1. Hf$_{4}$PdGa in I422: r²SCAN density of states at the Fermi level 0.84 per eV per atom
2. Mn$_{2}$InSbO$_{6}$ in R3: r2SCAN+U magnetic moment per atom 0.00 μB per atom
3. ZnGa2Al2 in Ibam: r²SCAN Zn 3d projected DOS at the Fermi level (states/eV per Zn atom) 0.009, Ga 4s projected DOS at the Fermi level (states/eV per Ga atom) 0.069, Ga 4p projected DOS at the Fermi level (states/eV per Ga atom) 0.28, Al 3p projected DOS at the Fermi level (states/eV per Al atom) 0.23
4. HfTiZn2 in P4/mmm: r²SCAN optical reflectivity R at 450 nm 49 %, optical reflectivity R at 550 nm 54 %, optical reflectivity R at 633 nm 58 %, optical reflectivity R at 650 nm 58 %